Computed values

monoclinic VP2O7 (space group P2_1/m); PBE; conventional cell volume (Z = 2): 212.8 Å³
cubic Sc3In; PBEsol; cell volume V (4 atoms): 88.85 Å³
LiAlAs2 (space group Pca21); r2SCANh; conventional cell volume: 310.9 Å³; number of formula units Z: 4
Pb3MgSe4 (space group R-3m); PBEsol; unit cell volume (hexagonal axes, 24 atoms): 633.3 Å³; volume per atom: 26.39 Å³
triclinic Zr5Sn13O36 (space group P-1); r2SCAN; volume of the unit cell (Z = 1): 653.4 Å³
monoclinic Bi2Sb2S3Te3 (space group Pm); r2SCAN+D3(BJ); unit-cell volume: 301.4 Å³; number of formula units Z: 1; volume per atom: 30.14 Å³
monoclinic Ba2PdPH (space group P2_1/m); r2SCAN; volume of the unit cell (10 atoms): 255.7 Å³
monoclinic GdCuS2 (space group P2_1/c); HSE06; volume of the unit cell: 305.4 Å³; number of formula units Z: 4
monoclinic VHfSi2 (space group P2_1/m); PBEsol; unit cell volume (8 atoms): 119.0 Å³
rutile WO2 (space group P42/mnm); PBEsol (remark: doubtful); unit cell volume (Z = 2): 65.63 Å³
orthorhombic SnSi3 (space group Pmma); PET-OMat-S (machine-learned potential); cell volume V: 189.9 Å³; number of formula units Z: 2
orthorhombic Ir2Pt (space group Immm); PBEsol; cell volume: 86.28 Å³; number of formula units Z: 2; volume per atom: 14.38 Å³